First-principles data

We ran r2SCAN+rVV10 shifted to the HSE06 gap on H4 Mo1 N1 Ni1 Se4 (P1) and found that its refractive index at long wavelengths is 3.06, its electronic permittivity is 9.35, its refractive index at 589 nm is 2.63, its birefringence at long wavelengths is 0.548, its birefringence at 589 nm is 0.504 and its onset of direct absorption at 1 per μm is 1.44 eV.
When Al1 Cr2 Fe1 (Immm) is calculated with r²SCAN (remark: metallic, and in good metals electrons carry most of the heat), the bulk over shear modulus is 1.17, the longitudinal sound speed is 6.51 km/s, the transverse sound speed is 4.12 km/s, the mean sound speed is 4.53 km/s, the Debye temperature is 582 K and the minimum lattice thermal conductivity is 1.5 W/(m K).